First-principles data

[r2SCAN] Y2Fe3CoSi4 (space group P-4m2) (remark: the magnetic order is undecided): total spin moment per formula unit = 4.57 μB
[MS2] orthorhombic terbium manganite (remark: in its own antiferromagnetic order; 4f moments left out): total spin moment per formula unit = 0.00 μB